Pb2ZrTiO6 (lead zirconium titanium oxide) (R3m)
functional: MACE-MPA-0 (machine-learned potential)
cell volume (hexagonal axes): 421.7 Å³
number of atoms in the cell: 30
volume per atom: 14.06 Å³

Pb4SnSe5 (lead tin selenide) (I4/mmm)
functional: PBEsol
unit cell volume (20 atoms): 557.7 Å³
volume per atom: 27.89 Å³

SrLaFe intermetallic (Cmcm)
functional: PBEsol
unit cell volume (12 atoms): 377.4 Å³

CsLiPt (P4/nmm)
functional: r2SCAN
volume of the conventional unit cell: 161.6 Å³
number of formula units Z: 2

TiSn3O8 (titanium tin oxide) (C222)
functional: PBE
conventional cell volume: 327.7 Å³
number of formula units Z: 2

fluorite SiO2
functional: PBEsol
unit cell volume (Z = 4): 93.97 Å³

Rb4RhTeCl12 (P4/mmm)
functional: r2SCAN+rVV10
unit-cell volume: 490.9 Å³
number of atoms in the cell: 18

Li2GeO3 (Cmc2_1)
functional: PBEsol
unit cell volume: 254.8 Å³
number of atoms in the cell: 24
volume per atom: 10.62 Å³

Pt2CuIn4 intermetallic (R-3m)
functional: MACE-MPA-0 (machine-learned potential)
cell volume (hexagonal axes, Z = 3): 453.4 Å³
volume per atom: 21.59 Å³

Ba4Ti5P2O9 (P4/mmm)
functional: r2SCAN
volume of the conventional unit cell (20 atoms): 300.8 Å³

InAs (indium arsenide) (R3m)
functional: r2SCAN+rVV10
cell volume V (hexagonal axes): 843.3 Å³
number of formula units Z: 15

AgZn2GaO4 (silver zinc gallium oxide) (Pmn2_1)
functional: r2SCAN
cell volume V (Z = 2): 202.4 Å³
volume per atom: 12.65 Å³

Ta5C3 (tantalum carbide) (R-3m)
functional: r2SCAN
cell volume V (hexagonal axes): 317.5 Å³
number of formula units Z: 3
volume per atom: 13.23 Å³

Nb2MoW5 (Immm)
functional: PBEsol
conventional cell volume: 256.3 Å³
number of formula units Z: 2

Li5Sn2Ni5O12 (lithium tin nickel oxide) (C2)
functional: PBE+U
cell volume V: 461.8 Å³
number of formula units Z: 2
volume per atom: 9.620 Å³

rhombohedral GeSb2Te4
functional: rev-vdW-DF2
volume of the conventional unit cell (hexagonal axes): 652.9 Å³
number of formula units Z: 3

MgZrIn intermetallic (P6_3/mmc)
functional: r2SCAN
volume of the conventional unit cell (Z = 2): 129.6 Å³

Sc3OsC4 (scandium osmium carbide) (Immm)
functional: r2SCAN
unit-cell volume (Z = 2): 184.5 Å³

ordered MgAl0.5In0.5 (P2/m)
functional: PET-MAD-S 1.6 (machine-learned potential)
unit-cell volume (4 atoms): 83.41 Å³

Sc2SnN (scandium tin nitride) (P6_3/mmc)
functional: r2SCAN
unit cell volume (Z = 2): 135.4 Å³

Sc2CoAs (scandium cobalt arsenide) (Amm2)
functional: PET-OMat-S (machine-learned potential)
unit cell volume (Z = 2): 140.7 Å³

LaAlSn intermetallic (P-6m2)
functional: MACE-MPA-0 (machine-learned potential)
unit cell volume (Z = 1): 80.35 Å³

HfV6Sn6 intermetallic (P6/mmm)
functional: PBEsol
unit cell volume (Z = 1): 227.9 Å³

Mg2NiIrO6 (magnesium nickel iridium oxide) (R3)
functional: r2SCAN
volume of the conventional unit cell (hexagonal axes): 303.0 Å³
number of formula units Z: 3

Cd2SCl2 (P-3m1)
functional: PET-OMAD-S+D3(BJ) (machine-learned potential)
unit cell volume: 107.6 Å³
number of atoms in the cell: 5
volume per atom: 21.51 Å³

BaCu2P2 (barium copper phosphide) (I4/mmm)
functional: rev-vdW-DF2
cell volume V (Z = 2): 179.3 Å³

Cr3As (chromium arsenide) (Pm-3n)
functional: LDA
cell volume (Z = 2): 90.45 Å³

PbSi5C3Ge3 (P3m1)
functional: PBEsol
conventional cell volume (Z = 1): 187.8 Å³

K3NaOBr2 (I4mm)
functional: PBEsol
unit-cell volume: 410.3 Å³
number of formula units Z: 2

Lu4ZrTi3O14 (lutetium zirconium titanium oxide) (R-3m)
functional: r2SCAN
volume of the unit cell (hexagonal axes, 66 atoms): 778.2 Å³
volume per atom: 11.79 Å³

Zr3RuAl3Sn2 intermetallic (P-62m)
functional: r2SCAN
unit cell volume (Z = 1): 175.4 Å³

In2O3 (indium oxide) (C2/m)
functional: PBEsol
cell volume V (Z = 4): 264.6 Å³